crystal & symmetry & system & functional & remark & result \\
\hline
Cs3SmHo2S6 & C2/m, #12 & - & r²SCAN+rVV10 & - & Cs 5p orbital occupancy per atom 6.0; occupied Cs 5p band centre relative to the VBM -7.98 eV; Sm 5d orbital occupancy per atom 1.8; Ho 5d orbital occupancy per atom 1.8; S 3p orbital occupancy per atom 4.9; occupied S 3p band centre relative to the VBM -1.37 eV \\
Cs4PtAs2 & R-3m, #166 & - & r²SCAN+rVV10 & - & average volume per atom 43.4 Å³/atom \\
NpZn3P3 & P63/mmc, #194 & - & HSE06 & - & computed band gap in one spin channel 1.11 eV \\
SO2 & Aea2 & - & HSE06 & - & computed Eg^dir 4.87 eV; bandgap calculated with spin–orbit coupling (SOC) 4.09 eV \\
Cu2Ag2Zn3 & C2/m, #12 & - & r2SCAN & - & D(EF) 0.26 per eV per atom \\
CuPtCl4 & C2/c, #15 & - & r²SCAN+rVV10 & - & unsigned on-site spin magnetic moment (Cu, w/ SOC) 0.53 Bohr magnetons \\
LaPtAsO6 & P312 & - & PBEsol & - & lowest Γ-point phonon frequency excluding acoustic modes (imaginary reported as negative) 118.6 cm⁻¹; average high-frequency dielectric constant 5.109; direction-averaged n(0) 2.260; linear birefringence (e-ray index minus o-ray index) -0.258 \\
Cu2CdGeSe2S2 & Fmm2, #42 & Ge vacancy & r²SCAN with HSE06 band edges & - & zero-phonon line (ZPL) for electron capture at q = +2 0.78 eV; Franck–Condon shift for electron capture at charge +2 0.28 eV; average vibrational quantum for electron capture by a centre of charge +2 23 meV; lower-bound estimate of the Huang–Rhys parameter S for electron trapping in charge state +2 12.5; classical barrier for nonradiative electron capture in the +2 charge state 0.21 eV; Eem (radiative e⁻ capture, initial charge +2) 0.49 eV \\
La2ScIr4As3 & P-4m2, #115 & - & r2SCAN & - & L* value 72; CIE a* 4; yellowness (b*) -5; chroma in the CIE L*a*b* colour space 6 \\
Zn2C & P-3m1, #164 & - & WC & - & density of states within about 0.2 eV of the Fermi energy 0.299 states/eV per atom; Fermi velocity averaged over the Fermi surface 7.899 10⁵ m/s \\
SrNi2P2 & I4/mmm, #139 & biaxial ε∥ = +2.4%, (110) plane & r2SCAN & - & average volume per atom 17.3 Å³/atom \\
BAlPSb & I212121 & - & PBEsol & - & ΔHf 0.05 eV per atom \\
PtInTe & Pca21, #29 & - & r2SCAN & - & absorption cross section per particle volume (C_abs/V) for a small sphere immersed in water, 400 to 700 nm 12 μm²/μm³; absorption cross section per particle volume (C_abs/V) for a small sphere immersed in water, 700 to 1350 nm 7.1 μm²/μm³ \\
In0.5625Ga0.4375As/InAs0.25P0.75 on InP(001) & - & - & HSE06 + spin-orbit coupling & - & ΔEc (InAs0.25P0.75 relative to In0.5625Ga0.4375As) 0.211 eV; ΔEv (In0.5625Ga0.4375As relative to InAs0.25P0.75) 0.281 eV; computed energy gap of In0.5625Ga0.4375As 0.601 eV; computed energy gap of InAs0.25P0.75 1.09 eV \\
zirconium(IV) sulfide & P63mc, #186 & substitutional F impurity at the S site, Wyckoff position 2a (0, 0, 0.12) & HSE06 & - & trap level Et − Ev (+/0) 1.76 eV; donor ionization energy (+/0) 0.02 eV \\
Pb3SnTe4 & P4/mmm & - & r²SCAN + spin-orbit coupling & The undoped crystal's own electrons and holes change the coefficient by 10 μV/K or more up to 10¹⁹ per cm³ at 300 K, up to 10¹⁹ at 600 K and up to 10²⁰ at 900 K, and the second set's often at heavier doping and lower temperature too. Those values, of which some even have their sign reversed, hang on the gap, and on giving electrons and holes the same relaxation time. r2SCAN usually makes a gap too narrow. HSE06 gives these bands a gap of 0.06 eV & intrinsic σ/τ along the a axis at 300 K 1.2 ×10¹⁸ per Ω m s; intrinsic σ/τ along the a axis at 600 K 3.5 ×10¹⁸ per Ω m s; intrinsic σ/τ along the a axis at 900 K 7.5 ×10¹⁸ per Ω m s; undoped electrical conductivity over relaxation time along the c axis at 300 K 1.4 ×10¹⁸ per Ω m s; undoped electrical conductivity over relaxation time along the c axis at 600 K 3.8 ×10¹⁸ per Ω m s; undoped electrical conductivity over relaxation time along the c axis at 900 K 7.5 ×10¹⁸ per Ω m s \\
Sc4Ga2N & I4/mmm, #139 & lattice fixed to that of Y4Ga2N & vdW-DF2 & - & density of states within about 0.2 eV of the Fermi energy 0.722 states/eV per atom \\
BaPdTe2 & I-4m2, #119 & - & WC & without LO-TO splitting & ω_max(Γ) 186 cm⁻¹ \\
Au2Se & Pn-3m & - & PBEsol & doubtful & average volume per atom 27.8 Å³/atom \\
dinickel silicide & Cmcm, #63 & - & r2SCAN & - & ρλ along the worst axis 12.3 ×10⁻¹⁶ Ω m² \\
trigonal Ta2C (10-10) grown on orthorhombic TiGe2 (111) & - & - & r²SCAN+rVV10 & - & ideal work of separation 3.53 J m-2; shortest film–substrate distance 2.16 angstrom; CPD -0.589 eV \\
InGa3SbAs3 & Amm2 & at 2 GPa & PBEsol & - & lowest Γ-point phonon frequency excluding acoustic modes (imaginary reported as negative) 41.23 cm⁻¹ \\
CsMnAcBr6 & P-31c & - & r²SCAN+U+rVV10 & - & average volume per atom 41.2 Å³/atom \\
bixbyite indium(III) oxide & Ia-3, #206 & complex of a substitutional Al impurity at the In site and a substitutional Zn impurity at the In site & r2SCAN & - & Eb (Al_In^{×} + Zn_In^{×} -> (Al_In–Zn_In)^{×}, positive means attraction) 0.02 eV; Eb (Al_In^{×} + Zn_In′ -> (Al_In–Zn_In)′, positive means attraction) 0.00 eV \\